Computed values

Compound; Space group; Case; Method; Result
SnSiGe2; #156; manganese replacing silicon (MnSi) (next to 1 Ge and 3 Si), 1 of 8 replaced; PBEsol; "spin polarisation near the Fermi level -4.34 %; net spin moment of the cell 3.912 μB; largest spin moment on one atom 3.203 μB"
Mg3(SO4)2(OH)2; #96; -; r2SCAN + SOC; "valence spin splitting 0.00 meV; conduction spin splitting 0.00 meV"